| Crystal | Space group | Method | Pressure coefficient of the highest-frequency mode [cm-1/GPa] | Grüneisen parameter of the highest-frequency mode | Minimum of −∂ln ωi/∂ln V over modes with ωi ≥ 50 cm-1 | Bulk modulus B [GPa] |
|---|---|---|---|---|---|---|
| delafossite CuScO2 | R-3m | DFT-r2SCAN | 5.4 | 1.11 | -0.3 | 143 |